DFT results

formula, symmetry, case, functional, remark, electron effective mass m* [m_0]
Zn3BeTe4, P-43m, -, r2SCAN+rVV10, -, 0.29
Cu2GaAlTe4, I-4, -, PBEsol+U, doubtful, 0.21
C2H5N5, No. 144, -, r2SCAN+rVV10, -, 20.00
CsYAs2S7, No. 5, -, r2SCAN+rVV10, -, 0.58
Cs3Ca2PuO6, No. 12, -, r2SCAN, -, 9.80
Rb2GeBr2I2, I4/mmm, "+2% biaxial strain in the (001) plane, other dimensions held", r2SCAN, -, 0.22
YAgTeS, No. 35, -, BEEF-vdW, -, 0.30
Y4Mn5ZrO15, No. 1, -, r2SCAN+U, -, 4.00
C21H17ClFN3O2, No. 1, -, r2SCAN+rVV10, -, 34.00
HgScBr3, No. 148, -, r2SCAN+rVV10, -, 3.40
YBO3, No. 167, -, r2SCAN, -, 1.20
H3BO3, No. 145, -, r2SCAN+rVV10, -, 0.58
BiSb3S2Se4, No. 6, -, HSE06+D3(BJ), doubtful: the gap is so narrow that the bands may be inverted, 0.10
C7H3AtN4, No. 4, at 1.5 GPa, rVV10, doubtful, 7.41
La3CuO2Se3, No. 62, -, r2SCAN, -, 1.30
TlScSe2, No. 166, -, "HSE06 with spin-orbit coupling where it matters, over all directions", -, 0.86
SrPtF6, Fm-3m, "+4.5% biaxial strain in the (001) plane, other dimensions held", LDA, doubtful, 1.55
MnNbVO6, No. 29, -, r2SCAN+U, -, 4.10
Tm2CdS4, No. 227, -, r2SCAN, -, 0.27
Bi3SbS4Te2, No. 8, -, r2SCAN+D3(BJ), -, 0.30
Cu2MnSnTe2S2, C2, -, r2SCAN, -, 0.19
KRh(SeO4)2, No. 148, -, r2SCAN, -, 4.20
RbNaWS4, No. 11, -, r2SCAN+rVV10, -, 1.10
Rb2NaLiZn2O4, No. 8, -, r2SCAN, -, 0.34